| Crystal | Symmetry | Functional | Remark | Result |
|---|---|---|---|---|
| PtSiCSn | No. 156 | rev-vdW-DF2 | - | cell volume (Z = 2) 131.4 Å³ |
| YSc₃In₂N₆ | No. 8 | GGA-PBE | - | cell volume 302.5 Å³; number of formula units Z 2 |
| bismuth cobaltite | No. 9 | r2SCAN+U | - | cell volume (Z = 4) 244.8 Å³ |
| MnP-type PdSi | Pnma | GGA-PBEsol | - | cell volume (Z = 4) 116.8 Å³; volume per atom 14.60 Å³ |
| Rb₃ClBr₂ | No. 164 | DFT-LDA | - | cell volume (6 atoms) 214.2 Å³ |
| Ag₈Zn₁₅Al₈SnO₃₂ | No. 82 | r2SCANh | - | cell volume 1565 Å³; number of formula units Z 2; volume per atom 12.23 Å³ |
| CrW₃N₄ | No. 166 | MACE-MPA-0 (machine-learned potential) | doubtful: it relaxed to a cell whose proportions differ from the given one's by over 8% | cell volume (hexagonal axes) 233.2 Å³; number of atoms in the cell 24 |
| Sr₂Au₆ZnSn | No. 12 | r²SCAN | - | cell volume 481.0 Å³; number of atoms in the cell 20 |